Calculated properties

Compound & Space group & Method & Result \\
\hline
CuZn₅S₅I & Pmc2₁ & r2SCAN+rVV10 & volume of the conventional unit cell (Z = 2) 494.6 Å³ \\
BaMnAsBi & I4/mmm & PET-OMat-S (machine-learned potential) & volume of the conventional unit cell 473.1 Å³; number of formula units Z 4 \\
Rb₂Ba₄Mn₅TeO₁₈ & P3̄m1 & r2SCAN+U & volume of the conventional unit cell (Z = 1) 431.4 Å³; volume per atom 14.38 Å³ \\
Sr3Cu2F12 & Ia-3d & r2SCAN & volume of the conventional unit cell (Z = 8) 2048 Å³ \\